| Compound | Symmetry | Case | Method | Remark | Result |
|---|---|---|---|---|---|
| CaPt2Ga5 | #71 | - | r2SCAN meta-GGA | - | imaginary part of the dielectric constant due to interband transitions at 0.5 eV 31; imaginary part of the dielectric constant due to interband transitions at 0.75 eV 32; imaginary part of the dielectric constant due to interband transitions at 1 eV 33; imaginary part of the dielectric constant due to interband transitions at 1.25 eV 35; imaginary part of the dielectric constant due to interband transitions at 1.5 eV 35; imaginary part of the dielectric constant due to interband transitions at 2 eV 25 |
| Np2H2TeS | #164 | - | r2SCAN meta-GGA | - | E above hull 14 meV per atom; cohesion energy 4.47 eV/atom; crystal density 9.35 g cm⁻³; E_form (SOC) -1.301 eV/atom |
| Np(BF4)3 | #176 | - | r2SCAN meta-GGA | - | electron density-of-states effective mass 48 m_0; N_c at 300 K 8.4e+21 cm⁻³; splitting between the lowest CB and the next like-spin CB 0.00 eV; m*_DOS,h 38 m_0; valence-band effective DOS at 300 K 6e+21 cm⁻³; energy separation to the next valence band of the same spin 0.00 eV |
| B2 YRh | - | - | r2SCAN meta-GGA | - | unscreened Drude ħω_p 4.71 eV; lowest plasmon energy 10.50 eV; negative of the ratio of the real to the imaginary part of the permittivity at 633 nm 0.58; solar absorptance α_s (opaque) 40 %; visible light transmission (VLT) through a 10 nm film 48 %; mean imaginary dielectric constant ε₂ due to interband transitions at wavelengths of 800 to 2500 nm 33 |
| Ag4As | #87 | - | r2SCAN meta-GGA | metallic, and in good metals electrons carry most of the heat | B/G 4.89; longitudinal wave speed c_L 3.61 km s⁻¹; speed of sound (transverse waves) 1.45 km s⁻¹; Debye-averaged speed of sound 1.64 km s⁻¹; Θ_D 187 K; minimum lattice thermal conductivity 0.53 W m⁻¹ K⁻¹ |
| Ag5As | #8 | - | r2SCAN meta-GGA | - | N(E_F) 0.25 per eV per atom |
| TiNbGeC | #187 | - | r2SCAN meta-GGA | - | intensity reflection coefficient at 450 nm 46 %; intensity reflection coefficient at 550 nm 45 %; intensity reflection coefficient at 633 nm 49 %; intensity reflection coefficient at 650 nm 50 % |
| rhombohedral CaPdF6(01-12) with a rhombohedral Sr3V2O8(0001) overlayer | - | - | r2SCAN+rVV10 | - | work of separation 0.73 J/m^2; shortest interatomic distance across the interface 2.32 Å; interfacial dipole energy -2.28 eV |
| Fr2Rb3IO6 | #12 | - | r2SCAN meta-GGA | - | m_e* 0.39 m_0 |
| CsLa2CuSeS3 | #63 | - | r2SCAN+rVV10 | - | effective mass of holes in the a direction 0.97 m_0; c-axis hole effective mass 3.1 m_0; b-axis hole effective mass 17 m_0 |
| HfTeSe4 | - | S substituting for Se (next to 2 Hf and 1 Te) in a sheet, 1 in 24 | AM05 | doubtful: it includes the strain energy of another functional's geometry | ΔE_sub -0.21 eV |
| SrYCu2O5 | P4/mmm | - | r2SCAN meta-GGA | - | E above hull 43 meV per atom; cohesion energy 5.23 eV/atom; crystal density 5.95 g cm⁻³ |
| cubic double perovskite Sr2AlTaO6 | - | substitutional Cr impurity at the Ta site, 1-in-4 replacement | r2SCAN meta-GGA | - | net μ_spin per cell 1 μB; maximum site-projected spin moment 1.285 μB |
| La3Co2Si2 | #57 | - | r2SCAN meta-GGA | - | net spin moment 0.00 μ_B/atom |
| MnScIrO6 | #163 | T = 600 K | r2SCAN+U | - | percentage ratio of third-order to harmonic forces under classical thermal sampling 22; Γ_4ph as a percentage of Γ_total for heat-carrying phonons 6; coherence contribution to lattice thermal conductivity in percent 18 |
| HfO2(011) (Pbca) with a trigonal GeO2(10-10) overlayer | - | - | r2SCAN+rVV10 | - | work of separation 2.66 J/m^2; shortest interatomic distance across the interface 1.75 Å; interfacial dipole energy 2.84 eV |